{"compound": "Pb3Zr2TiO9", "space_group": "#156", "method": "r2SCAN meta-GGA", "formation energy from the elements [eV per atom]": -2.65}